* Na6ZrO5 (sodium zirconium oxide) [#107]: DD-r²SCANH with spin-orbit coupling excess of the least direct gap over the band gap by DD-r2SCANH 0.00 eV
* Na4LiAu3O4 [Pmn21]: DD-r²SCANH with spin-orbit coupling excess of the least direct gap over the band gap by DD-r2SCANH 0.44 eV
* Rb3NaW2O8 (rubidium sodium tungsten oxide) [#164]: DD-r²SCANH with spin-orbit coupling excess of the least direct gap over the band gap by DD-r2SCANH 0.03 eV
* NaAlO2 (sodium aluminum oxide) [#92]: DD-r²SCANH excess of the least direct gap over the band gap by DD-r2SCANH 0.00 eV
* MgZnO2 (magnesium zinc oxide) [#152]: DD-r²SCANH with spin-orbit coupling excess of the least direct gap over the band gap by DD-r2SCANH 0.51 eV
* K2PdSe2 (potassium palladium selenide) [#71]: DD-r²SCANH with spin-orbit coupling excess of the least direct gap over the band gap by DD-r2SCANH 0.61 eV
* BaHfN2 [P4/nmm]: DD-r²SCANH with spin-orbit coupling excess of the least direct gap over the band gap by DD-r2SCANH 0.00 eV
* BaSrAl8Te14 (barium strontium aluminum telluride) [#6]: DD-r²SCANH with spin-orbit coupling excess of the least direct gap over the band gap by DD-r2SCANH 0.02 eV